Computed values

With r2SCAN+rVV10, we obtain for vacancy-ordered double perovskite Cs$_{2}$TeBr$_{6}$ (#225) (temp. 300 K) a median free path of the heat carriers of 3.5 nm, a median v$_{g}$ (heat carriers) of 1.3 km/s and a median lifetime of heat-carrying phonons of 3.0 ps.
Calculations on Rb$_{2}$W$_{3}$O$_{9}$(TeO$_{3}$) (#159) (temp. 600 K) with DFT-r2SCAN yield a median free path of the heat carriers of 1.9 nm, a median v$_{g}$ (heat carriers) of 1.8 km/s and a median lifetime of heat-carrying phonons of 1.1 ps.
Calculations on maleevite (BaSi$_{2}$B$_{2}$O$_{8}$) (temp. 600 K) with DFT-r2SCAN yield a median free path of the heat carriers of 18 nm, a median v$_{g}$ (heat carriers) of 3.0 km/s and a median lifetime of heat-carrying phonons of 5.3 ps.
With DFT-r2SCAN, we obtain for LiCo$_{5}$S$_{8}$ (#216) (temp. 300 K) a median free path of the heat carriers of 160 nm, a median v$_{g}$ (heat carriers) of 3.1 km/s and a median lifetime of heat-carrying phonons of 37 ps.
With DFT-r2SCAN, we obtain for NaGdMgWO$_{6}$ (#4) (temp. 600 K) a median free path of the heat carriers of 23 nm, a median v$_{g}$ (heat carriers) of 2.9 km/s and a median lifetime of heat-carrying phonons of 7.0 ps.
Calculations on Mg$_{2}$CdO$_{3}$ (#9) (temp. 300 K) with DFT-r2SCAN yield a median free path of the heat carriers of 140 nm, a median v$_{g}$ (heat carriers) of 3.2 km/s and a median lifetime of heat-carrying phonons of 41 ps.
Calculations on AgCr$_{3}$O$_{8}$ (#12) (temp. 300 K) with r2SCAN+U yield a median free path of the heat carriers of 5.9 nm, a median v$_{g}$ (heat carriers) of 2.3 km/s and a median lifetime of heat-carrying phonons of 3.2 ps.
Calculations on BaLa2WO7 (P21/c) (at 600 K) with DFT-r2SCAN yield a median free path of the heat carriers of 15 nm, a median v$_{g}$ (heat carriers) of 2.4 km/s and a median lifetime of heat-carrying phonons of 5.6 ps.
With DFT-r2SCAN, we obtain for AgScZrS$_{4}$ (#74) (temp. 600 K) a median free path of the heat carriers of 16 nm, a median v$_{g}$ (heat carriers) of 2.1 km/s and a median lifetime of heat-carrying phonons of 6.0 ps.
With DFT-r2SCAN, we obtain for FeB-type TiSi (#62) (temp. 600 K) a median free path of the heat carriers of 22 nm, a median v$_{g}$ (heat carriers) of 4.2 km/s and a median lifetime of heat-carrying phonons of 5.4 ps.
Calculations on Sc$_{2}$GeBr$_{2}$ (#166) (temp. 600 K) with r2SCAN+rVV10 yield a median free path of the heat carriers of 17 nm, a median v$_{g}$ (heat carriers) of 2.3 km/s and a median lifetime of heat-carrying phonons of 6.6 ps.
With DFT-r2SCAN, we obtain for HfTi$_{2}$Ni$_{4}$Sb$_{4}$ (#121) (temp. 600 K) a median free path of the heat carriers of 43 nm, a median v$_{g}$ (heat carriers) of 2.7 km/s and a median lifetime of heat-carrying phonons of 13 ps.
With DFT-r2SCAN, we obtain for InGaIrO$_{6}$ (#163) (temp. 600 K) a median free path of the heat carriers of 26 nm, a median v$_{g}$ (heat carriers) of 2.8 km/s and a median lifetime of heat-carrying phonons of 9.1 ps.
With r2SCAN+U, we obtain for NiMn$_{2}$O$_{6}$ (#162) (temp. 300 K) a median free path of the heat carriers of 35 nm, a median v$_{g}$ (heat carriers) of 3.9 km/s and a median lifetime of heat-carrying phonons of 7.7 ps.
Calculations on 3R-MoSeS (temp. 300 K) with r2SCAN+rVV10 yield a median free path of the heat carriers of 140 nm, a median v$_{g}$ (heat carriers) of 3.2 km/s and a median lifetime of heat-carrying phonons of 31 ps.
With DFT-r2SCAN, we obtain for SrSi(BO$_{3}$)$_{2}$ (#148) (temp. 600 K) a median free path of the heat carriers of 8.6 nm, a median v$_{g}$ (heat carriers) of 4.0 km/s and a median lifetime of heat-carrying phonons of 2.7 ps.
With DFT-r2SCAN, we obtain for La$_{2}$W$_{3}$O$_{12}$ (#15) (temp. 300 K) a median free path of the heat carriers of 18 nm, a median v$_{g}$ (heat carriers) of 1.9 km/s and a median lifetime of heat-carrying phonons of 8.6 ps.
Calculations on Ca$_{2}$InRuO$_{6}$ (#14) (temp. 300 K) with DFT-r2SCAN yield a median free path of the heat carriers of 35 nm, a median v$_{g}$ (heat carriers) of 3.4 km/s and a median lifetime of heat-carrying phonons of 8.4 ps.
With DFT-r2SCAN, we obtain for tetragonal LiYF$_{4}$ (temp. 600 K) a median free path of the heat carriers of 13 nm, a median v$_{g}$ (heat carriers) of 2.8 km/s and a median lifetime of heat-carrying phonons of 3.9 ps.
Calculations on La$_{3}$MnGaSe$_{7}$ (#173) (temp. 600 K) with r2SCAN+rVV10 yield a median free path of the heat carriers of 16 nm, a median v$_{g}$ (heat carriers) of 2.0 km/s and a median lifetime of heat-carrying phonons of 6.4 ps.
Calculations on K$_{2}$Be(C$_{2}$O$_{4}$)$_{2}$ (#62) (temp. 300 K) with DFT-r2SCAN yield a median free path of the heat carriers of 9.0 nm, a median v$_{g}$ (heat carriers) of 2.2 km/s and a median lifetime of heat-carrying phonons of 3.4 ps.
Calculations on KPrSiS$_{4}$ (#4) (temp. 600 K) with r2SCAN+rVV10 yield a median free path of the heat carriers of 6.4 nm, a median v$_{g}$ (heat carriers) of 2.0 km/s and a median lifetime of heat-carrying phonons of 3.0 ps.
Calculations on BiZnO$_{3}$ (#146) (temp. 300 K) with DFT-r2SCAN yield a median free path of the heat carriers of 23 nm, a median v$_{g}$ (heat carriers) of 2.4 km/s and a median lifetime of heat-carrying phonons of 7.4 ps.
Calculations on LiInMo$_{2}$O$_{8}$ (#15) (temp. 300 K) with DFT-r2SCAN yield a median free path of the heat carriers of 18 nm, a median v$_{g}$ (heat carriers) of 2.8 km/s and a median lifetime of heat-carrying phonons of 6.2 ps.